1. Fe₂BaPAs (space group I4mm, No. 107): PBEsol volume of the unit cell 180.1 Å³, number of atoms in the cell 10
2. CdHgSeTe (space group R3m): PBEsol volume of the unit cell (hexagonal axes) 753.1 Å³, number of formula units Z 6, volume per atom 31.38 Å³
3. PS₂ (space group C2/m, No. 12): rVV10 volume of the unit cell (12 atoms) 242.0 Å³, volume per atom 20.17 Å³
4. Ba4CuAuSi6 (space group Fmm2): PBEsol volume of the unit cell 1193 Å³, number of formula units Z 4, volume per atom 24.84 Å³
5. OsTeSe (space group P2/m, No. 10): PET-MAD-S 1.6 (machine-learned potential) volume of the unit cell (6 atoms) 127.6 Å³, volume per atom 21.26 Å³
6. AgKCl₂ (space group Pmn2₁, No. 31): r²SCAN+rVV10 volume of the unit cell 201.1 Å³, number of atoms in the cell 8
7. Zn2Hg2SeTe3 (space group Cm): PET-OMAD-S (machine-learned potential) volume of the unit cell (16 atoms) 475.7 Å³
8. TaHfYO₆ (space group P-31c, No. 163): PBEsol volume of the unit cell (Z = 2) 233.6 Å³
9. Al₃Ni (space group C2/m, No. 12): EAM (force field) volume of the unit cell 110.9 Å³, number of formula units Z 2
10. InGaSSe (space group R3m): PET-MAD-S 1.6+D3(BJ) (machine-learned potential) volume of the unit cell (hexagonal axes) 302.9 Å³, number of formula units Z 3
11. NbBiBa₂O₆ (space group C2/m, No. 12): r2SCAN volume of the unit cell (Z = 2) 315.4 Å³
12. ScZr2Zn (space group I-4m2): LDA volume of the unit cell 152.0 Å³, number of formula units Z 2
13. Mg₃SbBr₃ (space group Pm-3m, No. 221): r²SCAN+rVV10 volume of the unit cell (Z = 1) 180.2 Å³
14. Rb3Lu2(AsO4)3 (space group Ia-3d): r2SCAN volume of the unit cell (160 atoms) 2405 Å³
15. AgCaF₄ (space group I4₁/a, No. 88): r2SCAN volume of the unit cell (Z = 4) 328.8 Å³
16. ordered SnSe₀.₅Te₀.₅ (space group Pmmn, No. 59): PET-OMAD-S (machine-learned potential) volume of the unit cell (8 atoms) 229.4 Å³
17. Sn₁₀CaSr₅ (space group Amm2, No. 38): SevenNet-0 (machine-learned potential) volume of the unit cell 1009 Å³, number of formula units Z 2
18. AcBaH₃ (space group P3m1, No. 156): r2SCAN volume of the unit cell (Z = 1) 103.2 Å³
19. C₅H₄N₂Se₂ (space group P2₁/m, No. 11): r²SCAN+D3(BJ)-ATM volume of the unit cell 309.4 Å³, number of formula units Z 2
20. ZrS₂Cl₂ (space group C2/m, No. 12): r²SCAN+rVV10 volume of the unit cell 467.2 Å³, number of atoms in the cell 20, volume per atom 23.36 Å³
21. hexagonal Rb₃Sb: MACE-MPA-0 (machine-learned potential) volume of the unit cell 401.8 Å³, number of formula units Z 2
22. AlGaNSb (space group Pmc2₁, No. 26): WC volume of the unit cell (8 atoms) 148.4 Å³
23. Ga₂CaO₄ (space group Pna2₁, No. 33): r²SCANh volume of the unit cell (56 atoms) 725.2 Å³, volume per atom 12.95 Å³
24. Co₂B (space group I4/mcm, No. 140): rev-vdW-DF2 volume of the unit cell (Z = 4) 102.8 Å³